crystal & space group & functional & result \\
\hline
Mn2 O7 W1 & P2$_1$/c & r2SCAN+U+rVV10 & conventional cell volume (40 atoms) 410.0 Å³ \\
NaAlS2 & R-3m & r2SCAN & unit cell volume (hexagonal axes) 214.6 Å³; number of formula units Z 3 \\
phenakite-type Li$_2$BeF$_4$ & - & PET-OMat (a learned potential that was trained on PBE), at its own relaxed structure and not DFT's & volume of the unit cell (hexagonal axes) 1415 Å³; number of atoms in the cell 126 \\
Ba1 Cl1 F1 & F-43m & PBE+D3 & volume of the unit cell 329.7 Å³; number of formula units Z 4; volume per atom 27.47 Å³ \\
Nb4 Pd1 Tc3 & Im-3m & r2SCAN+rVV10 & unit cell volume 256.6 Å³; number of atoms in the cell 16; volume per atom 16.04 Å³ \\
Hf2 Ni1 Ru1 Si2 & R-3m & PET-OMat-S (machine-learned potential) & volume of the conventional unit cell (hexagonal axes, 18 atoms) 313.5 Å³ \\
Ba3 Ir2 Mo4 P6 & I4/mmm & PBE & unit cell volume (30 atoms) 623.7 Å³ \\
Ti2GeO6 & P-31m & r2SCAN+U+rVV10 & cell volume (Z = 1) 87.39 Å³; volume per atom 9.710 Å³ \\